We ran r2SCAN+rVV10 on single-layer MoS2 contacted by Pt3Sn(111) and found that its unrelaxed work of separation is 1.03 J/m², its spacing is 2.53 Å, its work function of the contact is 5.26 eV and its change of vacuum level on adding the sheet is -0.385 eV.

We ran r2SCAN meta-GGA on BaSrZr2O6 (I-42m) and found that its volume is 14 Å³/atom.

We ran r2SCAN shifted to the HSE06 gap on MgCdO2 (R-3m) and found that its refractive index at long wavelengths is 1.98, its electronic permittivity is 3.92, its refractive index at 589 nm is 2.03, its birefringence at long wavelengths is 0.073, its birefringence at 589 nm is 0.084 and its Abbe number is 22.

We ran HISS on α-cristobalite GeO2 (P41212) (+2.25% uniaxial strain along [100]) and found that its calculated band gap is 6.8 eV. In the lab, unstrained GeO2 (rutile, P42/mnm) shows an optical gap of 5.35 eV (direct-allowed transition).